When Si on Y's site next to a vacancy of O in cubic Y2O3 (Ia-3) is calculated with HSE (remark: some electrons of Si_Y(-2) may be the host's own), the pair binding energy for Si$_{\mathrm{Y}}$ (q = -2) + V$_{\mathrm{O}}$ (q = -1) → (Si$_{\mathrm{Y}}$–V$_{\mathrm{O}}$) (q = -3) (positive = bound) is 1.58 eV. We ran r2SCAN+rVV10 on C$_{10}$H$_{12}$CuN$_{2}$O$_{8}$S$_{2}$ (P2$_{1}$/c) and found that its bulk modulus is 24 GPa. When Nb$_{5}$WMo$_{6}$ (Immm) is calculated with r²SCAN, the C$_{abs}$/V of a small sphere in water (400–700 nm) is 11 μm²/μm³ and the C$_{abs}$/V of a small sphere in water (700–1350 nm) is 3.8 μm²/μm³. When In$_{2}$AlNAs$_{2}$ (P3m1) (at the lattice parameters of In$_{2}$AlNSb$_{2}$) is calculated with HSE (remark: without LO-TO splitting), the highest Γ-point phonon frequency is 614 1/cm. When Rb$_{2}$KCeCl$_{6}$ (P2$_{1}$/c) is calculated with r2SCAN+U, the size of the K NMR quadrupolar coupling C$_{Q}$ is 0.543 MHz and the highest-frequency K NQR line is 0.307 MHz. We ran r2SCAN+rVV10 on Cs$_{3}$Ce$_{2}$PuSe$_{6}$ (C2/m) and found that its cesium 5p occupation number per atom is 6.0, its barycentre of the filled part of the Cs 5p band referenced to the valence band edge E$_{v}$ is -9.48 eV, its cerium 5d occupation number per atom is 1.7, its cerium 4f occupation number per atom is 1.2, its barycentre of the filled part of the Ce 4f band referenced to the valence band edge E$_{v}$ is -0.24 eV and its plutonium 6d occupation number per atom is 2.0. When FeSnF6 (P-1) is calculated with r2SCAN+U, the highest phonon frequency ω$_{max}$ is 635 1/cm, the highest zone-center longitudinal optical phonon frequency is 635 1/cm, the mean vibrational frequency is 276 1/cm, the Debye temperature Θ$_{D}$ based on the mean phonon frequency ⟨ω⟩ is 529 K, the width of the largest phonon bandgap is 0 1/cm and the phonon zero-point energy E$_{ZP}$ is 51.3 meV/atom. When p-type conduction in Ca$_{5}$Nb$_{4}$O$_{15}$ (P-3m1) is calculated with r2SCAN + spin-orbit coupling, the absolute Seebeck coefficient S(T = 600 K) at doping level N = 1e+18 cm⁻³ is 803 μV/K, the absolute Seebeck coefficient S(T = 600 K) at doping level N = 1e+19 cm⁻³ is 605 μV/K, the absolute Seebeck coefficient S(T = 600 K) at doping level N = 1e+20 cm⁻³ is 408 μV/K and the absolute Seebeck coefficient S(T = 600 K) at doping level N = 1e+21 cm⁻³ is 221 μV/K.